Simulation summary

1. MgHg7S2Te6 (Pm): r²SCAN unit-cell volume (16 atoms) 531.6 Å³
2. SiS2 (P42/nmc): r²SCAN+rVV10 unit cell volume 125.2 Å³, number of atoms in the cell 6
3. Sr2ZnN2 (I4/mmm): PBEsol volume of the unit cell 186.1 Å³, number of atoms in the cell 10
4. Ba3Nb2O8 (R-3): r²SCAN conventional cell volume (hexagonal axes, Z = 3) 680.9 Å³
5. MgFeGe2O6 (C2/c): r²SCAN+U unit cell volume 446.0 Å³, number of formula units Z 4
6. Mg5ZnGe3O12 (P1): PBEsol volume of the conventional unit cell 563.0 Å³, number of formula units Z 2
7. Si2CGe (Fmm2): PBEsol conventional cell volume 260.4 Å³, number of atoms in the cell 16, volume per atom 16.27 Å³
8. LuAlHF5 (I4mm): PBEsol+D3(BJ) unit-cell volume 238.1 Å³, number of formula units Z 2
9. BaCoO2 (Cmmm): r²SCAN+U unit-cell volume 123.8 Å³, number of formula units Z 2
10. LiAgAsCl6 (C2): r²SCAN unit-cell volume (18 atoms) 468.2 Å³
11. BaSm2PdO5 (Pnma): r²SCAN unit cell volume 544.3 Å³, number of formula units Z 4
12. HfV2N (Cmmm): mBEEF unit cell volume 103.4 Å³, number of atoms in the cell 8
13. Rh4Cu (I4/m): PET-OMat-S (machine-learned potential) volume of the conventional unit cell 136.6 Å³, number of atoms in the cell 10
14. InBNP (Cm): PBE+D3(BJ) unit cell volume 128.5 Å³, number of formula units Z 2
15. Mn2Ni4GaGe (C2/m): r²SCAN unit-cell volume (Z = 2) 191.7 Å³
16. Bi2O2Se (I4/mmm): LDA conventional cell volume 182.9 Å³, number of atoms in the cell 10
17. half-Heusler ZrRhSb: r²SCAN volume of the conventional unit cell (12 atoms) 249.6 Å³
18. Al2Cu (P-3m1): PET-OMat-S (machine-learned potential) unit cell volume (3 atoms) 43.96 Å³
19. spinel Ni3S4: r²SCAN unit cell volume 836.6 Å³, number of atoms in the cell 56
20. IrPt5Ni3 (P31m): PET-OMat-S (machine-learned potential) cell volume 126.8 Å³, number of atoms in the cell 9
21. trirutile-type NiTa2O6: HSE06 unit-cell volume 203.6 Å³, number of atoms in the cell 18
22. ZnCu2P2 (I4/mmm): PBEsol unit cell volume (Z = 2) 142.5 Å³
23. HfW2ZrSi4 (Pm): PBEsol unit cell volume 247.6 Å³, number of atoms in the cell 16, volume per atom 15.47 Å³
24. MgAu8Ga2 (C2/m): PBEsol volume of the unit cell 369.4 Å³, number of atoms in the cell 22
25. Sr5Pt4Sb4Cl2 (R-3m): r²SCAN+rVV10 unit cell volume (hexagonal axes) 1218 Å³, number of formula units Z 3
26. AlPO4 (P2/c): PBEsol unit-cell volume (12 atoms) 95.49 Å³
27. VMoP2 (P63/mmc): PBEsol cell volume (8 atoms) 108.0 Å³, volume per atom 13.50 Å³
28. Ti3Sn (Pm-3m): WC volume of the conventional unit cell 69.66 Å³, number of atoms in the cell 4, volume per atom 17.42 Å³
29. Ni7Hg5B3 (Pmma): PBE cell volume V (Z = 2) 399.9 Å³
30. RaErAuTe3 (Cmcm): r²SCAN+rVV10 unit cell volume 772.8 Å³, number of atoms in the cell 24
31. Be3ZnSTeSe2 (Cm): PBEsol+D3(BJ)+U cell volume V (Z = 2) 289.1 Å³
32. RbMnP3O9 (R3): PBE+U cell volume V (hexagonal axes, Z = 3) 715.3 Å³